Ba2Pd9Hg [P-6m2]
functional: BEEF-vdW
unit cell volume: 253.7 Å³
number of formula units Z: 1
volume per atom: 21.14 Å³

CaGa₂Te₄ [P4̄2m]
functional: DFT (PBEsol)
unit cell volume: 250.9 Å³
number of formula units Z: 1

HfZnAl₂ [P4₂/mmc]
functional: DFT (r2SCAN)
unit cell volume: 130.6 Å³
number of atoms in the cell: 8

CsSrCl3 [P4/mbm]
functional: mBEEF
unit cell volume: 365.6 Å³
number of atoms in the cell: 10
volume per atom: 36.56 Å³

HfSnWGeO₈ [Imm2]
functional: DFT (PBEsol)
unit cell volume (24 atoms): 282.9 Å³

CsKTe₃ [Cmc2₁]
functional: DFT (PBEsol)
unit cell volume: 793.2 Å³
number of atoms in the cell: 20
volume per atom: 39.66 Å³

CuAuGeSe₃ [Fdd2]
functional: r²SCAN+rVV10
unit cell volume (96 atoms): 2172 Å³

MgCd₃Zn₂S₆ [P3m1]
functional: PET-OMAD-S+D3(BJ) (machine-learned potential)
unit cell volume: 262.0 Å³
number of formula units Z: 1
volume per atom: 21.84 Å³

Mg6TiO8 [Fm-3m]
functional: DFT (r2SCAN)
unit cell volume (Z = 4): 598.5 Å³

C12A7 (Ca₁₂Al₁₄O₃₃) [I4̄]
functional: HSE06+D3
unit cell volume: 1677 Å³
number of formula units Z: 2

ScGaAs₂ [R3̄m]
functional: optB88-vdW
unit cell volume (hexagonal axes): 246.1 Å³
number of formula units Z: 3

TaHfMoRh [P4mm]
functional: DFT (PBEsol)
unit cell volume: 66.30 Å³
number of atoms in the cell: 4
volume per atom: 16.57 Å³

BiAs3Se6 [P21/m]
functional: PET-MAD-S 1.6 (machine-learned potential)
unit cell volume: 548.4 Å³
number of formula units Z: 2

simple cubic phosphorus
functional: HSE06+D3(BJ)
unit cell volume (1 atom): 13.51 Å³

Ca₂ZnIn₃ [Cm]
functional: DFT (r2SCAN)
unit cell volume (Z = 2): 305.2 Å³
volume per atom: 25.44 Å³

Sm₆RuO₁₂ [R3̄]
functional: DFT (r2SCAN)
unit cell volume (hexagonal axes): 823.1 Å³
number of atoms in the cell: 57

CaAgBi [F4̄3m]
functional: r²SCAN+rVV10
unit cell volume: 326.5 Å³
number of formula units Z: 4

silicon carbide (SiC) [P3m1]
functional: DFT (LDA)
unit cell volume: 101.8 Å³
number of formula units Z: 5

AuAgBi₄ [P4/mmm]
functional: vdW-DF-cx
unit cell volume (6 atoms): 174.9 Å³

Ca₃Au₈Sb₃ [C2/m]
functional: DFT (r2SCAN)
unit cell volume: 626.9 Å³
number of formula units Z: 2

Ra2CuAsF2 [P63/mmc]
functional: DFT (PBEsol)
unit cell volume: 281.2 Å³
number of atoms in the cell: 12

iridium (Ir)
functional: DFT (LDA)
unit cell volume: 55.36 Å³
number of atoms in the cell: 4
volume per atom: 13.84 Å³

Hg2CdSTe2 [I-4m2]
functional: DFT (PBEsol)
unit cell volume (Z = 2): 375.4 Å³
volume per atom: 31.29 Å³

Hf₂Ni₃ [Cmce]
functional: DFT (PBEsol)
unit cell volume (20 atoms): 291.9 Å³
volume per atom: 14.59 Å³